DFT results

crystal & symmetry & method & logarithmic average phonon frequency ω$_{log}$ in r2SCAN [meV] & λ$_{L}$ (clean limit, r2SCAN) [nm] & intrinsic coherence length ξ$_{0}$ from r²SCAN [nm] & superconducting gap variation over the Fermi surface (r2SCAN) [%] & r2SCAN product λ⟨ω²⟩ of EPC constant and mean square phonon frequency [meV²] \\
\hline
CuTlGa$_{3}$ & P4/nmm & DFT-r2SCAN & 7.1 & 40 & 141 & 31 & 116 \\